Within r2SCAN+U, 6H-Ba3Cr2WO9 [P6_3/mmc, no. 194] (absolute temperature 600 K) is found to have a median heat-carrier MFP of 28 nm, a median phonon group velocity (heat-carrying modes) of 3.1 km/s and a median heat-carrier lifetime of 7.3 ps.
the (110) Tb2CdGe2 surface [P4/mbm, no. 127] was studied in r2SCAN meta-GGA, where its E_vac − E_F equals 3.72 eV.
Within HSE06 hybrid DFT, interstitial H in amorphous La2Si2O7 (mean over sites, Fermi level at the valence band's top, against H2 molecules) (remark: this method failed its lab check; a learned potential made the glass) is found to have a defect formation enthalpy in charge state +1 of -3.27 eV, a defect formation enthalpy in charge state 0 of 1.84 eV and a defect formation enthalpy in charge state -1 of 4.28 eV.
Within r2SCAN+rVV10 shifted to the HSE06 gap, C13H18N2O4S [P-1, no. 2] is found to have a RI at 589 nm (vibration direction 35° from a) of 1.59, a 589 nm refractive index for polarization 32° off the c-axis of 1.71 and a principal refractive index at 589 nm (27° from b) of 1.77.
Within r2SCAN meta-GGA, Pd8PtBi2 [Immm] is found to have a Pd 4d partial density of states at the Fermi level per eV per Pd atom of 0.52, a Pt 5d partial density of states at the Fermi level per eV per Pt atom of 1.21, a Bi 6s partial density of states at the Fermi level per eV per Bi atom of 0.16 and a Bi 6p partial density of states at the Fermi level per eV per Bi atom of 0.40.
LaRhSe3 [Pnma, no. 62] was studied in r2SCAN meta-GGA, where its theoretical direct gap E_g^dir equals 0.49 eV.
TiF [R-3m, no. 166] (pressure: 1.5 GPa) was studied in rVV10 (remark: without LO-TO splitting), where its maximum zone-center phonon frequency (no LO-TO splitting) equals 519 cm-1.
CsZnAs [P63/mmc] was studied in DFT-LDA, where its lowest optical-branch frequency at the BZ center (negative for an imaginary mode) equals 42.78 cm-1.